DFT results

* AgVF$_5$ (C2/c, #15): r2SCAN+U average electron effective mass 15.00 m_e
* NaTaO$_3$ (Cmmm, #65): EV93 average electron effective mass 0.53 m_e
* Ta$_2$SnO$_6$ (C2/c, #15), biaxial ε$_∥$ = -4.5%, (010) plane: r²SCAN average electron effective mass 1.64 m_e
* C5H6N2O2S (P-1): r2SCAN+rVV10 average electron effective mass 3.60 m_e
* Na3UPu2S6 (C2/m): r²SCAN average electron effective mass 6.00 m_e
* YAgSeS (P3m1), 1 + 1 superlattice: TASK average electron effective mass 0.90 m_e
* CsMn5S8 (P1): r²SCAN average electron effective mass 1.10 m_e
* Co3(C2O4)(SeO3)2 (C2/m): r2SCAN+U average electron effective mass 2.80 m_e
* Li2Ti3O7 (P21/m): r²SCAN average electron effective mass 2.60 m_e
* ScSeO4 (Pc): r²SCAN average electron effective mass 2.60 m_e
* HfPt$_2$SSe$_5$ (Cm, #8): OFR2 average electron effective mass 0.42 m_e
* Ag$_2$MnSiSe$_4$ (Pmn2$_1$, #31): r2SCAN+rVV10 average electron effective mass 0.25 m_e
* K$_2$AcLaO$_4$ (P2/m, #10): HSE06 average electron effective mass 0.45 m_e
* orthorhombic Tl2PdI2Br2 (Pmm2, no. 25): r2SCAN+rVV10 average electron effective mass 0.62 m_e
* Na$_4$SiO$_4$ (P$\bar{1}$, #2): r²SCAN average electron effective mass 0.49 m_e
* SnPtO$_4$ (Cmmm, #65): r2SCAN+D3(BJ) (remark: doubtful: the gap is so narrow that the bands may be inverted) average electron effective mass 0.29 m_e
* InNiF$_3$ (Pm$\bar{3}$m, #221): HSE06 average electron effective mass 0.64 m_e
* Sc(NH3)Br3 (P-1): r2SCAN+rVV10 average electron effective mass 6.60 m_e
* C$_5$H$_4$BaN$_2$O$_5$ (P$\bar{1}$, #2): r2SCAN+rVV10 average electron effective mass 13.00 m_e
* AlVO$_4$ (P$\bar{1}$, #2): r²SCAN average electron effective mass 36.00 m_e
* C$_6$H$_3$F$_3$ (C2/c, #15), at 4.5 gigapascals: LDA average electron effective mass 3.17 m_e
* C$_4$H$_6$O$_2$Se$_2$ (P$\bar{1}$, #2), constrained to the C$_4$H$_6$O$_2$S$_2$ lattice: r2SCAN+D4 (remark: doubtful) average electron effective mass 3.57 m_e
* Ca$_3$Se$_2$S (Immm, #71): r2SCAN+rVV10 average electron effective mass 0.41 m_e
* KSbF$_6$ (Fm$\bar{3}$m, #225), under uniaxial strain of +0.5% in the [001] direction: PBEsol average electron effective mass 1.11 m_e
* triclinic ZrSeSBr2 (P-1, no. 2): r2SCAN+rVV10 average electron effective mass 4.10 m_e
* ZnInGaSe$_3$Te (P1, #1), under uniaxial strain of -2.4% in the [100] direction: HSE06 average electron effective mass 0.16 m_e
* GdCuW$_2$O$_8$ (P$\bar{1}$, #2): r²SCAN average electron effective mass 4.50 m_e
* Cu$_2$GaAlO$_4$ (P$\bar{3}$m1, #164): r²SCAN average electron effective mass 0.56 m_e
* GaAl$_4$N$_2$P$_3$ (I$\bar{4}$m2, #119): HSE06 average electron effective mass 0.18 m_e
* SrGeS2 (P4/mmm): GAM average electron effective mass 0.21 m_e
* NaScSSe (R3m, #160): TASK average electron effective mass 0.73 m_e
* CsLi$_2$I$_2$Cl (Cmcm, #63): r2SCAN+rVV10 average electron effective mass 0.40 m_e